Simulation summary

HISS predicts that NbCu in No. 123 has a lowest q = 0 optical phonon frequency ν_opt (minus sign if imaginary) of 187.6 cm^-1.
MACE-MPA-0 (machine-learned potential) predicts that Si₂Ge₃C in No. 44 (+1.5% shear strain between [010] and [100]) has a lowest q = 0 optical phonon frequency ν_opt (minus sign if imaginary) of 100.7 cm^-1.
PET-MAD-S 1.6 (machine-learned potential) predicts that Cd₄S₂SeTe in No. 121 has a lowest q = 0 optical phonon frequency ν_opt (minus sign if imaginary) of 45.61 cm^-1, an average κL at 300 K of 5.022 W/m·K, a κ_lat ⊥ c at 300 K of 5.233 W/m·K, a c-axis lattice thermal conductivity at 300 K of 4.601 W/m·K and a mean phonon thermal conductivity κph at 300 K, excluding phonon-isotope scattering of 5.093 W/m·K.
GGA-PBEsol gives monoclinic ZnWO₄ (-1% uniaxial strain along [010]) a lowest q = 0 optical phonon frequency ν_opt (minus sign if imaginary) of 88.63 cm^-1.
GGA-PBEsol gives InGaPSb in R3m (+3.6% uniaxial strain along [0001], other dimensions held) a lowest q = 0 optical phonon frequency ν_opt (minus sign if imaginary) of 34.20 cm^-1.
r²SCAN gives CsKCaBrI₃ in No. 44 a lowest q = 0 optical phonon frequency ν_opt (minus sign if imaginary) of -39.54 cm^-1.
GGA-PBEsol gives GaIn₄As₃P₂ in No. 160 (at 2 GPa) a lowest q = 0 optical phonon frequency ν_opt (minus sign if imaginary) of 31.47 cm^-1.
GGA-PBEsol gives NaBaSb in No. 216 a lowest q = 0 optical phonon frequency ν_opt (minus sign if imaginary) of 112.0 cm^-1, an average κL at 300 K of 1.769 W/m·K and a mean phonon thermal conductivity κph at 300 K, excluding phonon-isotope scattering of 1.774 W/m·K.
GGA-PBEsol gives Mg3Pt2PdGa3 in P-62m a lowest q = 0 optical phonon frequency ν_opt (minus sign if imaginary) of 65.49 cm^-1.
PET-OMat-S (machine-learned potential) gives TiRu₂ in No. 65 a lowest q = 0 optical phonon frequency ν_opt (minus sign if imaginary) of 106.3 cm^-1.
GGA-PBEsol gives LaLu₃S₄F₄ in No. 44 a lowest q = 0 optical phonon frequency ν_opt (minus sign if imaginary) of 60.71 cm^-1, a relative permittivity εr (electronic contribution, averaged over directions) of 6.007 and an isotropically averaged refractive index n(λ → ∞) of 2.451.
PET-OMAD-S (machine-learned potential) predicts that Ga₃AlAs₂Bi₂ in No. 35 has a lowest q = 0 optical phonon frequency ν_opt (minus sign if imaginary) of 40.19 cm^-1, an average κL at 300 K of 7.922 W/m·K and a mean phonon thermal conductivity κph at 300 K, excluding phonon-isotope scattering of 7.962 W/m·K.
GFN1-xTB (tight binding) gives MoS₃ in No. 74 (-1% biaxial strain in the (001) plane) a lowest q = 0 optical phonon frequency ν_opt (minus sign if imaginary) of 69.11 cm^-1.
rVV10 predicts that PtPdSe₄ in No. 14 (+3% biaxial strain in the (001) plane) has a lowest q = 0 optical phonon frequency ν_opt (minus sign if imaginary) of 26.01 cm^-1.
MACE-MPA-0 (machine-learned potential) gives Na₂HOCl in No. 11 a lowest q = 0 optical phonon frequency ν_opt (minus sign if imaginary) of 70.32 cm^-1.
r²SCAN predicts that Cu2ZnSnS4 in P-42m (-3.6% biaxial strain in the (001) plane) has a lowest q = 0 optical phonon frequency ν_opt (minus sign if imaginary) of 67.00 cm^-1.
r²SCAN gives LaCuOS in P4/nmm a lowest q = 0 optical phonon frequency ν_opt (minus sign if imaginary) of 62.53 cm^-1.
r²SCAN predicts that In₃AlP₄ in No. 25 has a lowest q = 0 optical phonon frequency ν_opt (minus sign if imaginary) of 66.18 cm^-1, an average κL at 300 K of 29.96 W/m·K and a mean phonon thermal conductivity κph at 300 K, excluding phonon-isotope scattering of 30.07 W/m·K.
PET-OMat-S (machine-learned potential) predicts that Ir₂PtNi in No. 119 (-0.75% biaxial strain in the (001) plane) has a lowest q = 0 optical phonon frequency ν_opt (minus sign if imaginary) of 127.7 cm^-1.
GGA-PBEsol predicts that AgTlSe₂ in No. 166 has a lowest q = 0 optical phonon frequency ν_opt (minus sign if imaginary) of 62.20 cm^-1.
PET-OMAD-S (machine-learned potential) predicts that AlNi₂ in No. 139 has a lowest q = 0 optical phonon frequency ν_opt (minus sign if imaginary) of 202.2 cm^-1.
HSE gives Mg₂Cu₃Si in No. 166 a lowest q = 0 optical phonon frequency ν_opt (minus sign if imaginary) of 95.51 cm^-1.
PET-MAD-S 1.6+D3(BJ) (machine-learned potential) gives CdHg₃O₄ in No. 6 (-2% biaxial strain in the (010) plane) a lowest q = 0 optical phonon frequency ν_opt (minus sign if imaginary) of -52.00 cm^-1.
GGA-PBEsol gives In₅NP₃As in No. 44 (-3% uniaxial strain along [100], other dimensions held) a lowest q = 0 optical phonon frequency ν_opt (minus sign if imaginary) of 39.17 cm^-1.